DFT results

Crystal  Symmetry  Functional  Remark  Formation energy per atom [eV per atom]  experiment
Pb3HgSe4  P4/mmm, no. 123  BLYP  -  -0.53  -
W2CrMn  Fm-3m  MACE-MPA-0 (machine-learned potential)  -  0.07  -
C18H18Bi2Br6S4  P-1  r2SCAN+rVV10  -  -0.12  -
marcasite FeTe2  Pnnm  BLYP  -  -0.04  formation enthalpy -17.2 kcal/mol, or -0.249 eV/atom (298 K)
Zn3Ag5Al4  Cm, no. 8  SevenNet-l3i5 (machine-learned potential)  -  -0.07  -
NbVRh2  P4/mmm  r²SCAN  -  -0.46  -
Sc4Co4Ge7  I4/mmm, no. 139  r²SCAN  -  -0.56  -
CdOsBr6  C2/m, no. 12  r2SCAN+rVV10  -  -0.48  -
Sc2HfRh5B2  P4/mbm, no. 127  r²SCAN  -  -0.94  -
SrAlAmO4  I4mm, no. 107  r²SCAN  -  -3.23  -
ZrOsSn  P-62m, no. 189  GGA-PBEsol  -  -0.26  -
Sc5Sb4O  Immm, no. 71  GGA-PBEsol  doubtful: it relaxed to a cell whose proportions differ from the given one's by over 8%  -1.16  -
BaRhPtIn2  P4/nmm  r²SCAN  -  -0.68  -
Ba2Au5As3  P-4m2, no. 115  PET-OMat-S (machine-learned potential)  -  -0.48  -
CaZn2Sb2  P-3m1, no. 164  r²SCAN  -  -0.57  -
ordered FeAs0.5P0.5  Pmc2_1, no. 26  r²SCAN  -  -0.23  -
V6Ga2C  Immm, no. 71  GGA-PBEsol  -  -0.32  -
BaCeO3  Imma  r²SCAN  -  -3.43  BaCeO3 (Pnma): formation enthalpy -1686.5 kJ/mol, or -3.4959 eV/atom (298.15 K, calorimetry)
LiBaP  P4/nmm, no. 129  HSE  -  -1.05  -
Mg3Cu8In  R3m  r²SCAN  -  -0.12  -
ordered Cd0.5Hg0.5S0.75Te0.25  Pc, no. 7  TM  doubtful: it includes the strain energy of another functional's geometry  -0.31  -
V2Si5C7  R3m, no. 160  GGA-PBEsol  -  -0.05  -
VW2Si3C6  P3m1, no. 156  DFT-LDA  doubtful: it includes the strain energy of another functional's geometry  0.21  -
ordered ZnSe0.5S0.5  Pna2_1, no. 33  HSE  -  -0.92  -